Simulation summary

C18H24CdN10O6 (#2) was studied in r2SCAN+rVV10, where its electron effective mass equals 48.00 m_e.
NaBa4CuO4(CO3)2 (#121) was studied in r2SCAN, where its electron effective mass equals 1.40 m_e.
Within r2SCAN+rVV10, CuIBr3 (#2) is found to have an electron effective mass of 0.34 m_e.
PbGaAlO4 (#125) was studied in revTPSS (remark: doubtful), where its electron effective mass equals 0.70 m_e.
K2NiF4-type Ca2GeO4 (I4/mmm) was studied in r2SCAN, where its electron effective mass equals 0.44 m_e.
NaMg2AlSe4 (#121) was studied in LDA, where its electron effective mass equals 0.19 m_e.
Within HSE06, CdHg2S2Se (R3m) is found to have an electron effective mass of 0.06 m_e.
Within r2SCAN, La3Y13O24 (#5) is found to have an electron effective mass of 0.67 m_e.